Computed values

crystal	space group	theory	result
hexagonal CsTaSe3	P63mc, #186	SevenNet-0 (machine-learned potential)	cell volume 331.6 Å³; number of formula units Z 2; volume per atom 33.16 Å³
trigonal Ge2Ga2S5	P-3m1, #164	rev-vdW-DF2	cell volume (9 atoms) 173.7 Å³; volume per atom 19.30 Å³